First-principles data

hexagonal molybdenum diselenide (0001) contacted by tetragonal tungsten disilicide (110) / r2SCAN+rVV10 with HSE06 band edges (remark: this method failed a lab check: a barrier's change between two metals on one substrate) / electron injection barrier: 0.43 eV / hole injection barrier: 0.97 eV
Ag2GeS2Te (space group Cmc21), +3% shear, axes [010] and [001] / PBEsol / frequency of the lowest Γ-point optical mode (negative values denote imaginary frequencies): 22.56 cm-1
ZnPbF6 (space group R-3), uniaxial strain ∥ [1-100]: +2% / G0W0+BSE / binding energy Eb of the lowest-energy direct exciton: 0.995 eV / n(589 nm) with excitonic effects: 1.580
Cs2Rb3IrO6 (space group C2/m) / r2SCAN / N_5d(EF) of Ir in states/(eV·Ir atom): 2.12 / N_2p(EF) of O in states/(eV·O atom): 0.66
InNiF6 (space group R-3), +3% uniaxial strain along [0001] / r2SCAN / average transverse strain: -1.512 %
LuNbGe4 (space group Amm2) / r2SCAN+SOC / atomic volume: 18.1 A^3/atom
CuNiMn4Se8 (space group F-43m) / r2SCAN / mean Cu Bader volume: 14.7 Å³ / mean Ni Bader volume: 14.5 Å³ / mean Mn Bader volume: 10.9 Å³ / mean Se Bader volume: 26.3 Å³
Ti2NbB4 (space group Imm2) / the RPA on formation and cohesion (on r2SCAN's orbitals) (remark: from hcp Ti) / energy of formation from the elements within the RPA: -0.93 eV/atom